Computed values

Boltzmann transport at a constant relaxation time (r2SCAN's bands fitted to HSE06's, with spin-orbit coupling) predicts that Pb<sub>2</sub>SeS (R-3m, rhombohedral) (temperature: 900, bands: hse06, doping: 19) has a Seebeck coefficient with 10¹⁹ holes per cm³ at 900 K from the bands alone of 211 μV/K, a conductivity mass with 10¹⁹ holes per cm³ at 900 K of 0.17 mₑ, a complexity factor with 10¹⁹ holes per cm³ at 900 K of 3.5, a peak power factor with holes at 900 K for 10 fs of 112.1 μW/(cm K²), a peak power factor with holes at 900 K for 10 fs along the best axis of 112.9 μW/(cm K²) and a ratio of the best axis's peak power factor with holes at 900 K to the worst axis's at that doping of 1.0.